When GeSnY2 [P21/m, monoclinic] is calculated with r²SCAN, the shear modulus is 47.8 GPa, the Young's modulus is 119 GPa, the Poisson ratio is 0.24, the density is 6.09 g/cm³, the hydrostatic bulk modulus is 75.8 GPa and the universal anisotropy index is 1.0.
We ran HSE on a Mg dopant on a Cu site in cuprite (red copper oxide) (remark: shallow levels aren't counted) and found that its highest stable charge is 1 e.